compound  symmetry  case  functional  remark  formation energy [eV]
Pt2Te3  R-3m, No. 166  neutral Pt vacancy, site 6c at 0 0 0.15, Pt-rich  r2SCAN+rVV10  -  2.17
Ca2Pd3Bi  R-3m, No. 166  neutral Pd antisite on the Bi site, 24-atom cell, from the pure elements  DFT (PBEsol)  doubtful  -0.30
In5P2Sb3  Cm  neutral Sb-on-In antisite (site 3 of 5), 40-atom cell, from the pure elements  DFT (PBEsol)  -  1.34
Cu3InO6  R-3, No. 148  neutral O vacancy, O-rich  DFT (r2SCAN)  -  -0.43
MnIr4Ga3  I4/mmm, No. 139  neutral C in an interstitial position, 32-atom cell, from the pure elements  DFT (PBEsol)  -  3.36
IrZnGa  P-62m  neutral Ga vacancy, 27-atom cell, from the pure elements  DFT (r2SCAN)  doubtful  1.85
Ti3GaC  Cmmm, No. 65  neutral Ti vacancy (site 3 of 3), 30-atom cell, from the pure elements  AM05  doubtful: it includes the strain energy of another functional's geometry  3.39
TiNb2WAl12  Cmm2  neutral Al vacancy (next to 8 Al, 3 Nb and 1 W), 48-atom cell, from the pure elements  hybrid DFT (HSE06)  doubtful: it includes the strain energy of another functional's geometry  2.10